Calculated properties

Compound	Functional	Separation work [J/m²]	Minimum distance across the interface d_min [Å]	Potential step due to the interface dipole [eV]
R3m KNO3(11-20) on Fm-3m PbTe(100)	r2SCAN+rVV10	0.269	2.72	-0.411